{"compound": "Pt2VS6", "space_group": "P-1", "system": "at 300 K", "method": "r2SCAN+rVV10", "cubic forces at classical thermal displacements percent of harmonic": 16, "four phonon percent of heat carrying phonons scattering": 6, "tunnelling percent of conductivity": 11}
{"compound": "beta-hafnium nitride iodide", "system": "at 300 K", "method": "r2SCAN+rVV10", "cubic forces at classical thermal displacements percent of harmonic": 13, "four phonon percent of heat carrying phonons scattering": 8, "tunnelling percent of conductivity": 1}